Computed values

## ordered Ta0.5Nb1.5O5 (Pm, No. 6)
GGA-PBE results
unit cell volume (14 atoms): 249.3 Å³

## cubic Laves phase HoPt2
BLYP results
unit cell volume: 475.0 Å³
number of atoms in the cell: 24

## Sr7AgRu8F48 (P-1, No. 2)
r2SCAN meta-GGA results
unit cell volume (Z = 1): 821.8 Å³
volume per atom: 12.84 Å³

## Zn3P2S8 (P-4n2, No. 118)
r2SCAN meta-GGA results
unit cell volume (Z = 2): 558.2 Å³

## HfZrCSi (Pm)
r2SCAN meta-GGA results
unit cell volume (8 atoms): 124.1 Å³

## Co2Si3Se3 (R-3, No. 148)
r²SCAN+rVV10 results
unit cell volume (hexagonal axes): 1586 Å³
number of atoms in the cell: 96
volume per atom: 16.52 Å³

## Y4Se3OF4 (I4mm, No. 107)
r2SCAN meta-GGA results
unit cell volume (Z = 2): 421.5 Å³
volume per atom: 17.56 Å³

## CuO2 (P21/c, No. 14)
r²SCAN+U+rVV10 results
unit cell volume: 288.9 Å³
number of formula units Z: 10
volume per atom: 9.630 Å³

## Y2C3 (I-43d)
PET-OMat-S (machine-learned potential) results
unit cell volume (Z = 8): 559.5 Å³
volume per atom: 13.99 Å³

## SbSe (Fm-3m, No. 225)
GGA-PBE results
unit cell volume (8 atoms): 214.8 Å³

## Ag2AlInTe4 (I-4, No. 82)
optB88-vdW results
unit cell volume: 539.3 Å³
number of atoms in the cell: 16

## In2PAs (R3m, No. 160)
MACE-MPA-0+D3(BJ) (machine-learned potential) results
unit cell volume (hexagonal axes): 326.8 Å³
number of formula units Z: 3